{"compound": "Mg6HgCd2", "space_group": "P-62m, no. 189", "method": "r2SCAN", "ΔE_hull [meV per atom]": 0.0, "cohesive energy of the solid [eV/atom]": 1.57, "D(E_F) [per eV per atom]": 0.28, "band-structure Sommerfeld coefficient γ_band [mJ/(mol K²)]": 5.85, "theoretical density [g cm⁻³]": 4.94, "formation energy E_f calculated with spin–orbit coupling (SOC) [eV/atom]": -0.157}
{"compound": "TaV2Ni6Zn3", "space_group": "Cmmm, no. 65", "method": "PBEsol+DMFT", "Sommerfeld coefficient [mJ/(mol K²)]": 23.88}
{"compound": "CeYP2", "space_group": "R-3m, no. 166", "method": "r2SCAN", "ΔE_hull [meV per atom]": 1, "cohesive energy of the solid [eV/atom]": 5.53, "D(E_F) [per eV per atom]": 0.78, "band-structure Sommerfeld coefficient γ_band [mJ/(mol K²)]": 7.32, "theoretical density [g cm⁻³]": 4.96}
{"compound": "Ba3Sb2F", "space_group": "Cmcm, no. 63", "method": "r²SCAN+rVV10", "ΔE_hull [meV per atom]": 65, "cohesive energy of the solid [eV/atom]": 4.17, "D(E_F) [per eV per atom]": 0.27, "band-structure Sommerfeld coefficient γ_band [mJ/(mol K²)]": 3.84, "theoretical density [g cm⁻³]": 5.43, "formation energy E_f calculated with spin–orbit coupling (SOC) [eV/atom]": -1.981}
{"compound": "Ir2Co", "space_group": "I4/mmm, no. 139", "system": "(0 0 1) surface plane, slab thickness = 10.9 Å", "method": "PBEsol+DMFT", "Sommerfeld coefficient [mJ/(mol K²)]": 16.137}
{"compound": "Zr2Fe", "space_group": "C2/m", "method": "r2SCAN", "ΔE_hull [meV per atom]": 119, "cohesive energy of the solid [eV/atom]": 5.33, "D(E_F) [per eV per atom]": 0.77, "band-structure Sommerfeld coefficient γ_band [mJ/(mol K²)]": 5.46, "theoretical density [g cm⁻³]": 6.87}
{"compound": "FeCo2B", "space_group": "Pna2_1, no. 33", "method": "PBEsol+DMFT", "Sommerfeld coefficient [mJ/(mol K²)]": 47.20}
{"compound": "V2CTe2", "space_group": "R-3m, no. 166", "method": "r²SCAN+rVV10", "ΔE_hull [meV per atom]": 156, "cohesive energy of the solid [eV/atom]": 4.94, "D(E_F) [per eV per atom]": 0.42, "band-structure Sommerfeld coefficient γ_band [mJ/(mol K²)]": 4.95, "theoretical density [g cm⁻³]": 6.89, "formation energy E_f calculated with spin–orbit coupling (SOC) [eV/atom]": -0.419}